DFT results

Task: estimate the r2SCAN result for ScNi3Cu2 (P6/mmm).
Answer: distance to the convex hull 77 meV/atom, cohesion energy 4.49 eV per atom, Fermi-level density of states 0.70 per eV per atom, unenhanced Sommerfeld coefficient γ 9.96 mJ/(mol K²) and ρ_calc 7.48 g/cc

Task: estimate the r²SCAN+rVV10, harmonic, at constant volume result for LaInS3 (Pnma) (element: In).
Answer: harmonic vibrational heat capacity at 298 K calculated with r2SCAN 116.0 J/(mol K)

Q: What does r2SCAN give for MgPd8 (I4/mmm)?
A: The distance to the convex hull is 4 meV/atom, the cohesion energy is 4.06 eV per atom, the Fermi-level density of states is 1.35 per eV per atom, the unenhanced Sommerfeld coefficient γ is 28.62 mJ/(mol K²) and the ρ_calc is 10.78 g/cc.

Task: estimate the PBEsol+DMFT at 600 K with a fixed double counting result for Zr2NiAs2 (P63/mmc).
Answer: percentage of magnetic-ion-derived states at the poorer edge of the DMFT gap Eg, reported as 0 if Eg is zero or set by a wide band 0.00 % and electronic heat capacity coefficient by DMFT 1.855 mJ/(mol K²)

Q: What does r²SCAN+rVV10, harmonic give for tin monosulfide (SnS) (P213)?
A: The upper-to-lower edge frequency ratio of the lowest phonon band gap (r2SCAN, 1 if no gap) is 1.43, the DFT-r2SCAN zero point energy is 28.2 meV/atom and the r2SCAN vibrational entropy at 298 K is 77.4 J/(mol K).
When SnS (Pnma) is measured, the standard entropy is 77 J/(mol K) (298 K, marked uncertain).

Q: What does r2SCAN give for Mg4P6N12S (I-43m)?
A: The heat capacity Cv at 50 K is 21 J/(mol K), the heat capacity Cv at 100 K is 94 J/(mol K), the heat capacity Cv at 200 K is 235 J/(mol K), the heat capacity Cv at 298 K is 334 J/(mol K), the heat capacity Cv at 600 K is 478 J/(mol K) and the heat capacity Cv at 1000 K is 536 J/(mol K).

Task: estimate the PBEsol+DMFT result for Ru2C (Pnnm).
Answer: electronic specific heat coefficient 8.853 mJ/(mol K²)

Q: What does PBEsol+DMFT give for HfMoCu (P4/nmm)?
A: The electronic specific heat coefficient is 3.372 mJ/(mol K²).